| Crystal | Symmetry | Case | Method | Remark | Result |
|---|---|---|---|---|---|
| Ag₃S₄Ta | P4̄3m, No. 215 | Ni(Ta) center | r2SCAN+rVV10 with HSE06 band edges | further charges may be stable | ZPL position for electron capture by a center of charge 0 1.75 eV; dFC (electron capture, initial charge state 0) 0.14 eV; ⟨ħω⟩ (e⁻ capture, initial q = 0) 33 meV; HR factor S, lower limit (e⁻ capture, charge state 0) 4.2; classical activation energy for non-radiative electron capture by a centre of charge 0 4.64 eV; Eem (radiative e⁻ capture, initial charge 0) 1.61 eV |
| AsIn₂P | I4̄2d, No. 122 | Ni(In) center | r2SCAN+rVV10 with HSE06 band edges | - | ZPL for capture of a valence-band hole (initial charge state -1) 0.47 eV; lattice reorganization energy λ (h⁺ capture, initial q = -1) 0.15 eV; average phonon energy for hole capture in charge state -1 20 meV; lower bound on the Huang–Rhys factor S for hole capture in charge state -1 7.6; classical NMP hole-capture barrier (initial charge state -1) 0.17 eV; emission maximum assuming radiative hole capture by a center of charge -1 0.32 eV |
| hexagonal InGaO3 | P63/mmc | Ga vacancy | r2SCAN with HSE06 band edges | - | ZPL for capture of a valence-band hole (initial charge state -1) 1.64 eV; lattice reorganization energy λ (h⁺ capture, initial q = -1) 0.90 eV; average phonon energy for hole capture in charge state -1 19 meV; lower bound on the Huang–Rhys factor S for hole capture in charge state -1 47.2; classical NMP hole-capture barrier (initial charge state -1) 0.15 eV; emission maximum assuming radiative hole capture by a center of charge -1 0.74 eV |
| B₆F₂O₁₁Sr₃ | P2₁, No. 4 | v(Sr) center, site 2a at 0.44 0.64 0.47 | r2SCAN with HSE06 band edges | - | ZPL position for electron capture by a center of charge -1 4.94 eV; dFC (electron capture, initial charge state -1) 1.53 eV; ⟨ħω⟩ (e⁻ capture, initial q = -1) 108 meV; classical activation energy for non-radiative electron capture by a centre of charge -1 1.90 eV; Eem (radiative e⁻ capture, initial charge -1) 3.41 eV; photoluminescence linewidth at 300 K for recombination of a conduction-band electron with the defect in charge state -1 0.97 eV |